Simulation summary

Q: What does PBEsol+D3(BJ) give for orthorhombic CaMgAgAuZn (space group C222$_1$)?
A: The energy of formation is -0.36 eV per atom.

Q: What does HSE06+SOC give for CB electrons in tetragonal Cd(BH$_4$)$_2$ (space group P4$_2$nm)?
A: The Seebeck coefficient at 600 K (doping 1e+18 per cm³) is -482 μV/K, the Seebeck coefficient at 600 K (doping 1e+19 per cm³) is -288 μV/K and the Seebeck coefficient at 600 K (doping 1e+20 per cm³) is -128 μV/K.

Q: What does PBEsol+DMFT give for trigonal HfNbSi$_2$C$_4$ (space group P3m1)?
A: The largest lasting moment of a d shell in the paramagnet is 0.081 μB, the largest instantaneous moment of a d shell is 1.613 μB and the mass enhancement of the quasiparticles is 1.030.

Q: What does r2SCAN meta-GGA give for Na2ZnPt2O6 (space group C2/m)?
A: The electrons per atom (filled shells, Zn 3d) is 9.9, the band centre from the valence band top (filled shells, Zn 3d) is -4.43 eV, the electrons per atom (filled shells, Pt 5d) is 7.7, the band centre from the valence band top (filled shells, Pt 5d) is -3.38 eV, the electrons per atom (filled shells, O 2p) is 5.0 and the band centre from the valence band top (filled shells, O 2p) is -3.36 eV.

Q: What does revTPSS give for chalcopyrite ZnSiP2 (space group I-42d)?
A: The energy of formation is -0.27 eV per atom.
As measured, ZnSiP2 (I-42d) has a formation enthalpy of -123.9 kJ/mol.

Task: estimate the r2SCAN+U result for rhombohedral MgCo$_2$SbO$_6$ (space group R3).
Answer: magnetisation 0.34 T

Task: estimate the HSE06 hybrid DFT result for trigonal Ho$_2$O$_2$(CN$_2$) (space group P-3m1) (remark: 4f levels left out).
Answer: theoretical least direct gap 5.20 eV

Q: What does r2SCAN+rVV10 give for Pt(110) [Fm-3m] on PaAs$_2$(001) [P4/nmm], lattice match 2?
A: The work of separation is 3.34 J/m², the shortest distance across is 2.57 Å and the contact potential is 0.896 eV.

Task: estimate the r2SCAN+rVV10 result for the (001) surface of Sr3Ge2P2 (space group P21/m).
Answer: work function 2.41 eV

Task: estimate the DFT (PBEsol) result for the neutral Sr vacancy in tetragonal Sr$_2$Au$_4$AlSn$_3$ (space group P-4m2) (30-atom cell).
Answer: density of states within about 0.4 eV of the Fermi level 0.430 states/eV per atom

Q: What does DFT (PBEsol) give for rhombohedral CaHgCl$_2$ (space group R-3m)?
A: The energy of formation is -1.73 eV per atom.

Task: estimate the r2SCAN+rVV10 with HSE06 band edges result for Cr on Zn's site in defect chalcopyrite ZnGa2Te4 (space group I-4) (in the growth that favours it most) (remark: further charges may be stable).
Answer: formation energy with Fermi level at valence band top (charge +3) 1.35 eV, formation energy with Fermi level at valence band top (charge +2) 0.66 eV, formation energy with Fermi level at valence band top (charge +1) 0.53 eV, formation energy with Fermi level at valence band top (charge 0) 0.86 eV, formation energy with Fermi level at valence band top (charge -1) 1.84 eV and formation energy with Fermi level at valence band top (charge -2) 4.23 eV

Task: estimate the r2SCAN meta-GGA result for monoclinic TaPt$_3$ (space group P2$_1$/m).
Answer: states at Fermi level with spin-orbit coupling 0.31 per eV per atom and cohesive energy with spin-orbit coupling 6.49 eV/atom

Task: estimate the r2SCAN+SOC result for monoclinic Cs$_5$NaBr$_6$ (space group C2/m).
Answer: valence spin splitting 0.00 meV, valence spin splitting coefficient α 0.00 eV Å, conduction spin splitting 0.00 meV and conduction spin splitting coefficient α 0.00 eV Å

Task: estimate the r2SCAN+U and HSE06 result for monoclinic Sr$_2$FeSbO$_6$ (space group C2/m).
Answer: static permittivity 21.6

Q: What does r2SCAN meta-GGA give for amorphous Zr0.9Zn0.1O1.9 on GaN (remark: a learned potential made the glass)?
A: The insulator density is 5.261 g/cm³ and the insulator's optical permittivity is 4.456.

Q: What does r2SCAN+rVV10 with HSE06 band edges give for I-42m Cu2ZnGeS4(001) on P4/nmm SnO(001)?
A: The valence offset (film less substrate) is -0.37 eV and the conduction offset (film less substrate) is 1.05 eV.

Q: What does r2SCAN meta-GGA give for Zr5PdIn4 (space group P4/mmm)?
A: The mean Bader basin volume (Zr) is 17.6 Å³, the mean Bader basin volume (Pd) is 22.2 Å³ and the mean Bader basin volume (In) is 25.4 Å³.

Task: estimate the r2SCAN meta-GGA result for La3O3Se (space group R-3).
Answer: electron density of states mass 1.2 m_e, effective density of conduction states at 300 K 3.5e+19 per cm³, distance to the next conduction band 0.03 eV, hole mass 4.3 m_e, hole density of states mass 10 m_e and effective density of valence states at 300 K 8.1e+20 per cm³

Task: estimate the r2SCAN+U result for rhombohedral BiMg$_2$MnO$_6$ (space group R3).
Answer: mean phonon frequency (Bi) 121 cm-1, mean phonon frequency (Mg) 327 cm-1, mean phonon frequency (Mn) 317 cm-1 and mean phonon frequency (O) 414 cm-1

Q: What does r2SCAN meta-GGA give for CaLa5In6 (space group Cmmm)?
A: The interband ε2 (3 eV) is 9.1 and the interband ε2 (5 eV) is 4.8.

Task: estimate the r2SCAN meta-GGA result for tetragonal PdPtAuSn (space group I-4m2).
Answer: interband ε2 (3 eV) 11 and interband ε2 (5 eV) 8.0

Task: estimate the HSE06+SOC result for CB electrons in monoclinic KTiPSe$_5$ (space group C2/m).
Answer: Seebeck coefficient at 900 K (doping 1e+18 per cm³) -693 μV/K, Seebeck coefficient at 900 K (doping 1e+19 per cm³) -496 μV/K, Seebeck coefficient at 900 K (doping 1e+20 per cm³) -296 μV/K and Seebeck coefficient at 900 K (doping 1e+21 per cm³) -91 μV/K

Q: What does r2SCAN+rVV10 give for monoclinic CaAsI (space group P2$_1$/m)?
A: The interband ε2 (3 eV) is 4.5 and the interband ε2 (5 eV) is 6.7.

Q: What does r2SCAN meta-GGA give for NaCuUS3 (space group Cmcm)?
A: The energy above hull is 0.0 meV/atom, the cohesive energy is 4.63 eV/atom, the density is 5.37 g/cm³ and the formation energy with spin-orbit coupling is -1.417 eV/atom.

Q: What does r2SCAN+rVV10 give for LiBa2GaSe4 (space group P21/m)?
A: The energy above hull is 5 meV/atom, the cohesive energy is 4.22 eV/atom and the density is 4.95 g/cm³.

Task: estimate the r2SCAN meta-GGA result for orthorhombic Y$_2$Rh$_5$Zn$_5$ (space group Pmmm).
Answer: reflectance (450 nm) 55 %, reflectance (550 nm) 61 %, reflectance (633 nm) 64 % and reflectance (650 nm) 65 %

Task: estimate the r2SCAN meta-GGA result for cubic Co$_8$PdS$_8$ (space group Fm-3m).
Answer: states at the Fermi level per eV per atom of its element (Co 3d) 0.63, states at the Fermi level per eV per atom of its element (Pd 4d) 0.095 and states at the Fermi level per eV per atom of its element (S 3p) 0.17

Q: What does r2SCAN+rVV10 give for HfS$_2$(0001) [P-3m1] on MoS$_2$(0001) [P6$_3$/mmc]?
A: The work of separation is 0.28 J/m², the shortest distance across is 3.44 Å and the interface dipole is 0.02 eV.

Task: estimate the r2SCAN meta-GGA result for rhombohedral Cs$_2$MgPd$_3$F$_{12}$ (space group R-3m).
Answer: quadrupole coupling size (Mg) 5.08 MHz and highest NQR line (Mg) 1.51 MHz

Q: What does r2SCAN meta-GGA give for orthorhombic Pd$_3$Au$_2$Ga$_8$ (space group Cmmm)?
A: The electrons per atom (filled shells, Ga 4p) is 2.0 and the band centre from the Fermi level (filled shells, Ga 4p) is -4.03 eV.

Task: estimate the r2SCAN+rVV10 result for the (110) surface of cubic Ti$_2$NbZn (space group Fm-3m).
Answer: surface energy 2.18 J/m²